Computed values

monoclinic Cu3La4MoO12 (P21/m, monoclinic) / r²SCAN / electron density of states mass: 4.9 m_e / effective density of conduction states at 300 K: 2.8e+20 per cm³ / distance to the next conduction band of its spin: 0.16 eV / hole mass: 11 m_e / hole density of states mass: 6.8 m_e / effective density of valence states at 300 K: 4.4e+20 per cm³
tetragonal As2CuLa2O2Rh (P-4m2, tetragonal), calculated at 300 K / r²SCAN / median speed (heat carriers along the worst direction): 1.9 km/s / median lifetime (heat carriers along the worst direction): 13 ps
cubic Au3NbTe4 (P-43m, cubic) / r2SCAN+rVV10 / shear modulus: 19 GPa / Young's modulus: 47 GPa
rhombohedral Mn2Sb4Zn3 (R3m, rhombohedral) / r2SCAN+rVV10 / largest atomic moment: 3.89 μB / magnetisation: 0.00 T / size of the spin polarisation at Fermi level: 0.00 % / lead of parallel spins over the best other order: -23 meV per magnetic atom
monoclinic Ga2O3, N_O-In_Ga / HSE (remark: In_Ga–N_O(+4) can rearrange into a lower defect; In_Ga–N_O(+4) has rearranged away from the named sites; In_Ga–N_O(+4) may not be converged; the host may rearrange around In_Ga–N_O(+4)) / binding energy (positive if they attract) (In_Ga(0) + N_O(+4) → In_Ga–N_O(+4)): -1.65 eV
monoclinic C4H4ILiO5 (P21/c, monoclinic) / r2SCAN+rVV10 / gap slope with pressure: -77.8 meV/GPa / theoretical gap slope with log volume: 1.29 eV / theoretical least direct gap slope with log volume: 0.53 eV / hydrostatic bulk modulus: 16.6 GPa
monoclinic MgNiO7P2 (C2, monoclinic), S_O center (site 1 of 4), substitution level 1/21 / GGA-PBEsol / substitution energy: 4.5 eV
LiCo2Ge (I4/mmm) / PBEsol+DMFT / largest lasting moment of a d shell in the paramagnet: 0.155 μB / largest instantaneous moment of a d shell: 1.369 μB / mass enhancement of the quasiparticles: 1.491
rhombohedral CaO6Sc2Ti (R3, rhombohedral), V_Ti center, at the allowed chemical potentials that minimize its formation energy / r2SCAN with HSE06 band edges / formation energy with Fermi level at valence band top (charge -3): 11.58 eV / formation energy with Fermi level at valence band top (charge -4): 13.77 eV
cubic AlNi7 (Fm-3m, cubic) / r²SCAN / electrons per atom (filled shells, Ni 3d): 8.8 / band centre from the Fermi level (filled shells, Ni 3d): -2.24 eV / electrons per atom (filled shells, Al 3p): 2.6 / band centre from the Fermi level (filled shells, Al 3p): -4.48 eV
double perovskite Ca2NiO6W, Mn_Ni center, substitution level 1/4 / HSE / substitution energy: -0.9 eV
monoclinic C18H6F6N2O4 (P21/c, monoclinic), V_N center / r2SCAN+rVV10 with HSE06 band edges / transition level above valence band (+1/0): 0.26 eV / transition level below conduction band (+1/0): 3.13 eV / transition level above valence band (0/-1): 2.56 eV / transition level below conduction band (0/-1): 0.83 eV
Zn16OsSi15N32 (P1) / r2SCANh / energy of formation: -0.9 eV/atom
BaRh12Si6 (R-3m) / r²SCAN / interband ε2 (3 eV): 12 / interband ε2 (5 eV): 6.7
cubic Eu2H6Os (Fm-3m, cubic) / r²SCAN / energy of formation: -0.7 eV/atom
monoclinic AlFrP2S7 (C2, monoclinic) / r2SCAN+rVV10 / energy above hull: 0.0 meV/atom / density: 3.18 g/cm³ / formation energy with spin-orbit coupling: -0.773 eV/atom
LaYSc2Au4Si4 (C2/m) / vdW-DF2 / density of states within about 0.4 eV of the Fermi level: 0.518 states/eV per atom
ScAgAl (P63/mmc) / r²SCAN / mean Bader basin volume (Sc): 12.0 Å³ / mean Bader basin volume (Ag): 28.5 Å³ / mean Bader basin volume (Al): 15.6 Å³
tetragonal Bi2Ca2SeSr2 (I4/mmm, tetragonal) / r2SCAN+rVV10 / shear modulus: 23.1 GPa / Young's modulus: 57.1 GPa / Poisson ratio: 0.24 / density: 5.05 g/cm³ / hydrostatic bulk modulus: 36.5 GPa / universal anisotropy index: 1.1
Cs3ZnCl5 (I4/mcm) / r2SCAN+rVV10 and r2SCAN / electron Frohlich coupling: 3.74 / electron polaron binding: 74 meV / electron polaron mass: 1.0 m_e / mean longitudinal polar phonon: 19 meV
rhombohedral CoLa2 (R-3m, rhombohedral) / r²SCAN / density of states within about 0.2 eV of the Fermi level: 0.998 states/eV per atom / mean Fermi velocity: 3.825 10⁵ m/s
tetragonal PdRu2Sc3 (P4/mmm, tetragonal) / r²SCAN / reflectance (450 nm): 41 % / reflectance (550 nm): 41 % / reflectance (633 nm): 52 % / reflectance (650 nm): 54 %
B2 CoGa, +1% axial strain in the [001] direction / SG4 / lowest optical phonon at the zone centre (negative if imaginary): 245.9 cm⁻¹
rhombohedral NiO3Ti (R32, rhombohedral), (0001) in-plane biaxial strain of -4.5%, no out-of-plane cell relaxation / r²SCAN (remark: not the ground state) / mean distance to the nearest neighbour: 1.899 Å / shortest distance from O to its first shell of neighbours: 1.883 Å / longest distance from O to its first shell of neighbours: 2.059 Å